1. CoMgO<sub>2</sub> (P4/mmm, No. 123): MACE-MPA-0 (machine-learned potential) (remark: not the ground state) unit cell volume 40.10 Å³, number of formula units Z 1
2. ZrSi (P21/m): optB86b-vdW unit cell volume (4 atoms) 70.21 Å³
3. SnSc<sub>3</sub>O (P4/mbm, No. 127): r²SCAN unit cell volume 176.5 Å³, number of formula units Z 2
4. yttrium dodecaboride (YB<sub>12</sub>) (Fm-3m, No. 225): r2SCAN-L unit cell volume (Z = 4) 419.2 Å³
5. Hf10C9 (P-1): r²SCAN unit cell volume (Z = 1) 250.0 Å³
6. CoPtW2P4 (P-3m1): HISS+SOC unit cell volume (8 atoms) 109.5 Å³
7. Ta<sub>3</sub>B<sub>2</sub>C<sub>2</sub> (R-3m, No. 166): r²SCAN unit cell volume (hexagonal axes) 215.0 Å³, number of formula units Z 3, volume per atom 10.24 Å³
8. SnCo (P6<sub>3</sub>/mmc, No. 194): r²SCAN unit cell volume 69.20 Å³, number of formula units Z 2